Computed values

Formula & Space group & System & Method & Remark & Result \\
\hline
CsTbZnSe3 & Cmcm & Va_Zn center & r²SCAN+rVV10 with HSE06 band edges & 4f levels left out & transition level above valence band (+2/0) 0.26 eV; transition level below conduction band (+2/0) 2.73 eV; transition level above valence band (-1/-2) 1.05 eV; transition level below conduction band (-1/-2) 1.94 eV \\
ZrAuAl & P-6m2 & - & r2SCAN & - & states at the Fermi level 0.49 per eV per atom \\
NiNb3Se6 & P6322 & - & r2SCAN & - & elastic constant (C11) 174 GPa; elastic constant (C12) 50.2 GPa; elastic constant (C13) 34.5 GPa; elastic constant (C33) 111 GPa; elastic constant (C44) 48.0 GPa \\
BiCuO3 & P21/c & - & r²SCAN shifted to the HSE06 gap & - & calculated onset above band gap 0.39 eV; onset of direct absorption at 10 per μm 2.45 eV; direct absorption at 589 nm 0.00 per μm; efficiency of an ideal solar cell 0.5 μm thick by direct absorption 15.2 % \\
NZP-type RbZr2(AsO4)3 & - & - & r2SCAN & - & bulk over shear modulus 2.60; longitudinal sound speed 6.31 km/s; transverse sound speed 3.18 km/s; mean sound speed 3.57 km/s; Debye temperature 417 K; minimum lattice thermal conductivity 1.1 W/(m K) \\
CBr3F & Pnma & - & HSE06+D3 & - & volume 26 Å³/atom \\
Cr2InGaO8 & Imm2 & - & r²SCAN+rVV10 & - & volume 10 Å³/atom \\
Zn3GaO4 & I-42m & - & r2SCAN & - & reflectance (450 nm) 1 %; reflectance (550 nm) 4 %; reflectance (633 nm) 66 %; reflectance (650 nm) 72 % \\